Computed values

Ba2ZrSnO6 (space group P4/mmm); PET-MAD-S 1.6+D3(BJ) (machine-learned potential); unit cell volume 143.7 Å³; number of atoms in the cell 10